We ran PBEsol+DMFT on ScZrCoZn (space group P4mm) and found that its γ_el is 14.580 mJ/(mol K²).
When rhombohedral Ca4ZnTa3N8 (space group R-3m) is calculated with DFT (r2SCAN), the E_hull is 72 meV per atom, the cohesive energy E_c is 5.77 eV/atom, the N(E_F) is 0.14 per eV per atom, the band-structure Sommerfeld coefficient γ_band is 5.1 mJ/(mol K²), the mass density is 7.55 g/cm³ and the heat of formation with spin-orbit effects included is -1.266 eV/atom.
We ran DFT (r2SCAN) on Rb6HgF12 (space group R-3) and found that its E_hull is 64 meV per atom, its cohesive energy E_c is 2.95 eV/atom, its N(E_F) is 0.58 per eV per atom, its band-structure Sommerfeld coefficient γ_band is 26.2 mJ/(mol K²), its mass density is 3.70 g/cm³ and its heat of formation with spin-orbit effects included is -2.140 eV/atom.
When tetragonal YMn2Si2 (space group I4/mmm) is calculated with DFT (r2SCAN), the heat capacity at constant volume (50 K) is 15.0 J/(mol K), the heat capacity at constant volume (100 K) is 53.0 J/(mol K), the heat capacity at constant volume (200 K) is 95.0 J/(mol K), the heat capacity at constant volume (298 K) is 109.5 J/(mol K), the heat capacity at constant volume (600 K) is 120.5 J/(mol K) and the heat capacity at constant volume (1000 K) is 123.0 J/(mol K).
We ran DFT (r2SCAN) on tetragonal Sr2Pd4InGe3 (space group P-4m2) and found that its E_hull is 24 meV per atom, its cohesive energy E_c is 4.11 eV/atom, its N(E_F) is 0.51 per eV per atom, its band-structure Sommerfeld coefficient γ_band is 12.0 mJ/(mol K²) and its mass density is 7.55 g/cm³.
We ran r2SCAN+U on hexagonal CsNiF3 (space group P63/mmc) and found that its heat capacity at constant volume (50 K) is 34.0 J/(mol K), its heat capacity at constant volume (100 K) is 63.5 J/(mol K), its heat capacity at constant volume (200 K) is 97.5 J/(mol K), its heat capacity at constant volume (298 K) is 110.5 J/(mol K), its heat capacity at constant volume (600 K) is 121.0 J/(mol K) and its heat capacity at constant volume (1000 K) is 123.5 J/(mol K).
When orthorhombic TaV3C (space group Pnma) is calculated with DFT (r2SCAN), the E_hull is 41 meV per atom, the cohesive energy E_c is 6.29 eV/atom, the N(E_F) is 0.55 per eV per atom, the band-structure Sommerfeld coefficient γ_band is 6.50 mJ/(mol K²), the mass density is 9.47 g/cm³ and the heat of formation with spin-orbit effects included is -0.370 eV/atom.
When tetragonal ZnInSn2 (space group P4/mmm) is calculated with DFT (r2SCAN), the E_hull is 185 meV per atom, the cohesive energy E_c is 2.42 eV/atom, the N(E_F) is 0.47 per eV per atom, the band-structure Sommerfeld coefficient γ_band is 4.40 mJ/(mol K²), the mass density is 7.19 g/cm³ and the heat of formation with spin-orbit effects included is 0.184 eV/atom.
We ran DFT (r2SCAN) on rhombohedral SrCa2PdPt8 (space group R-3m) and found that its E_hull is 42 meV per atom, its cohesive energy E_c is 5.41 eV/atom, its N(E_F) is 0.59 per eV per atom, its band-structure Sommerfeld coefficient γ_band is 16.7 mJ/(mol K²), its mass density is 13.63 g/cm³ and its heat of formation with spin-orbit effects included is -0.762 eV/atom.
We ran DFT (r2SCAN) on orthorhombic Ca4Pd5As5 (space group Cmcm) and found that its E_hull is 3 meV per atom, its cohesive energy E_c is 4.07 eV/atom, its N(E_F) is 0.36 per eV per atom, its band-structure Sommerfeld coefficient γ_band is 11.9 mJ/(mol K²) and its mass density is 6.21 g/cm³.
We ran DFT (r2SCAN) on tetragonal Y2FeRu5B2 (space group P4/mbm) and found that its E_hull is 33 meV per atom, its cohesive energy E_c is 6.05 eV/atom, its N(E_F) is 0.72 per eV per atom, its band-structure Sommerfeld coefficient γ_band is 16.9 mJ/(mol K²) and its mass density is 9.11 g/cm³.
We ran DFT (r2SCAN) on LiCa3OsO6 (space group R-3c) and found that its heat capacity at constant volume (50 K) is 29 J/(mol K), its heat capacity at constant volume (100 K) is 95 J/(mol K), its heat capacity at constant volume (200 K) is 180 J/(mol K), its heat capacity at constant volume (298 K) is 220 J/(mol K), its heat capacity at constant volume (600 K) is 257 J/(mol K) and its heat capacity at constant volume (1000 K) is 268 J/(mol K).
When monoclinic Y4Al5Si2 (space group P2/m) is calculated with DFT (r2SCAN), the E_hull is 105 meV per atom, the cohesive energy E_c is 4.54 eV/atom, the N(E_F) is 0.46 per eV per atom, the band-structure Sommerfeld coefficient γ_band is 12.0 mJ/(mol K²) and the mass density is 3.82 g/cm³.
We ran DFT (r2SCAN) on tetragonal LaGa6 (space group P4/nbm) and found that its E_hull is 15 meV per atom, its cohesive energy E_c is 3.40 eV/atom, its N(E_F) is 0.17 per eV per atom, its band-structure Sommerfeld coefficient γ_band is 2.80 mJ/(mol K²) and its mass density is 6.50 g/cm³.
We ran DFT (r2SCAN) on AuAl2 with 1/7 of the Au sublattice occupied by Zn and 3/14 of the Al sublattice by In and found that its volumetric change from elements to compound is 7.18 %, its enthalpy of formation is -0.352 eV/atom and its energy above the convex hull of competing phases is 0.050 eV/atom.
When HgZnTe2 (space group I-42d) is calculated with r2SCAN+rVV10, harmonic, at constant volume, the harmonic heat capacity C_V at 298 K (r2SCAN) is 97.2 J/(mol K).
When amorphous C74H19B7 at 2.886 g/cm³ is calculated with r2SCAN+rVV10 (remark: a learned potential made the glass; the glass is under strong stress), the vibrational entropy at 300 K is 0.411 k_B per atom and the E_ZPE is 201 meV per atom.
We ran PBEsol+DMFT on trigonal RuCo2NiSi2 (space group P3m1) and found that its γ_el is 25.026 mJ/(mol K²).
We ran PET-MAD, harmonic, at constant volume, on a structure that the potential relaxed and DFT didn't on trigonal Cu2ScAlO4 (space group P3) and found that its harmonic phonon heat capacity at 298 K calculated with a machine-learned potential is 149.6 J/(mol K).
We ran DFT (r2SCAN) on CaCu2O4 (space group I41/a) and found that its heat capacity at constant volume (50 K) is 13.3 J/(mol K), its heat capacity at constant volume (100 K) is 48.3 J/(mol K), its heat capacity at constant volume (200 K) is 101.5 J/(mol K), its heat capacity at constant volume (298 K) is 130.9 J/(mol K), its heat capacity at constant volume (600 K) is 161.0 J/(mol K) and its heat capacity at constant volume (1000 K) is 169.4 J/(mol K).
We ran PBEsol+DMFT on tetragonal Co4PtNi4 (space group I4/mmm) and found that its γ_el is 211.41 mJ/(mol K²).
We ran DFT (r2SCAN) on monoclinic Pd2InTe (space group P21/c) and found that its E_hull is 9 meV per atom, its cohesive energy E_c is 3.70 eV/atom, its N(E_F) is 0.28 per eV per atom, its band-structure Sommerfeld coefficient γ_band is 2.68 mJ/(mol K²), its mass density is 9.01 g/cm³ and its heat of formation with spin-orbit effects included is -0.478 eV/atom.
We ran DFT (r2SCAN) on Pd5AlSi (space group P4/mmm) and found that its E_hull is 22 meV per atom, its cohesive energy E_c is 4.79 eV/atom, its N(E_F) is 0.25 per eV per atom, its band-structure Sommerfeld coefficient γ_band is 4.20 mJ/(mol K²) and its mass density is 9.40 g/cm³.
We ran DFT (r2SCAN) on tetragonal Al2IrO6 (space group P42/mnm) and found that its phonon entropy at 50 K is 2.7 J/(mol K), its phonon entropy at 100 K is 17.1 J/(mol K), its phonon entropy at 200 K is 63.9 J/(mol K), its phonon entropy at 298 K is 115.2 J/(mol K), its phonon entropy at 600 K is 240.3 J/(mol K) and its phonon entropy at 1000 K is 347.4 J/(mol K).